Calculated properties

| compound | symmetry | case | functional | remark | magnetic moment [μB/atom] |
|---|---|---|---|---|---|
| Sb2P5O16 | Pc | - | r²SCAN | - | 0.04 |
| Ti2Gd2O7 | C2/m | - | r²SCAN | - | 1.27 |
| AlFe2Sc6 | Immm | - | r²SCAN | - | 0.24 |
| LiFe(AsO4)(OH) | P-1 | - | r2SCAN+U | - | 0.00 |
| Pu2YF8 | C2/m | - | r²SCAN | - | 1.00 |
| calcite-type GaBO3 | - | - | HSE | - | 0.00 |
| TaTiCrO6 | P42nm | - | r2SCAN+U | - | 0.00 |
| Ta2TiO6 | C2/m | - | r2SCAN+U | - | 0.00 |
| PuCe6O12 | R-3 | - | r2SCAN+U | - | 0.42 |
| InPtPdNi | F-43m | - | r²SCAN | - | 0.00 |
| Cu3V2O8 | - | (001) film, about 12 Å thick, with S for the outermost O | optPBE-vdW | - | 0.08 |
| AgCoGe | Pnma | - | r²SCAN | the magnetic order is undecided | 0.00 |
| Mo2Sr3Se7 | I4/mmm | - | HSE | - | 0.32 |
| Mg3Ba2F10 | C2/m | - | r²SCAN | - | 0.00 |
| Ba5Mg4Ag4 | I4/m | - | r²SCAN | - | 0.00 |
| IrB | P-6m2 | - | GGA-PBEsol | - | 0.00 |